First-principles data

Within r2SCAN+U, BiNiO3 (R3c) is found to have a total spin moment of 0.00 μB/formula unit.

Within r²SCAN, Hf2TiVO8 (C2/m) (remark: another spin order may be lower) is found to have a net moment of 1.00 μB/formula unit.

Within r²SCAN, LaPd2Ge2 (I4/mmm) is found to have a magnetic moment of 0.00 μB per formula unit.

Within PBE, MgSc3N3 (Pm-3m) is found to have a net moment per formula unit of 0.00 μB.

Within r2SCAN+U, Ag2ZnO4 (I41/amd) is found to have a total magnetic moment of 0.00 μB/formula unit.

Cu2MnAl Heusler alloy was studied in optB88-vdW, where its net magnetic moment equals 3.5 μB per formula unit.

Within r2SCAN+U, Ac2NiSnO6 (P21/c) is found to have a magnetic moment per formula unit of 0.00 μB.

Cu2TiTe2 (P-3m1) was studied in PBE, where its total spin moment equals 0.00 μB/formula unit.